DFT results

r²SCAN with HSE06's shift run on amorphous Ge–Te–Se (12 at.% Ge, 24 at.% Te and 64 at.% Se) (remark: a learned potential made the glass; this method failed a lab check: Tauc gap, between like materials) finished: computed Tauc optical gap = 1.105 eV
r²SCAN+rVV10 run on Tb6IrBr10 (P-1, #2) finished: net magnetic moment excluding 4f moments = 1 μB per formula unit, magnetization excluding 4f moments = 0.022 T
PBEsol+SOC run on CsNdS2 (P6_3/mmc, #194) finished: net magnetization = 0.74 μB/atom
r²SCAN with HSE06 band edges run on Ba2MgB6O12 (R-3, #148), V(B) finished: (-2/-3) level relative to the valence band maximum = 4.94 eV, (-2/-3) level's depth below the conduction band minimum = 2.26 eV
DFT-HSE06 run on NixMn1−xO (x = 0.5) (Fm-3m, #225), random alloy finished: computed E_gap = 3.02 eV
r²SCAN+rVV10 run on MgPTe3 (C2/m, #12), at a temperature of 600 K finished: phonon thermal conductivity = 1.1 W/m-K, κ_L (isotopically pure) = 1.1 W/m-K, lattice thermal conductivity of a polycrystal with 100 nm grains = 0.86 W/m-K, lattice thermal diffusivity α_L = 0.82 mm²/s, volumetric heat capacity at constant volume = 1.33 MJ/(m³ K), specific-heat-weighted anharmonic phonon linewidth in percent of frequency = 6.4
DFT-HSE06 run on Rb2CaZn2O4 (C2/m, #12) finished: computed min. direct gap = 3.59 eV, computed band gap including spin-orbit coupling = 3.58 eV
r²SCAN+rVV10 run on RbMgInAs2 (C2/m, #12) finished: energy offset between the first and second valence bands = 0.00 eV